First-principles data

r2SCAN meta-GGA run on MnFe2Ru [F-43m] finished: maximum spin moment within an atomic sphere = 3.39 μ_B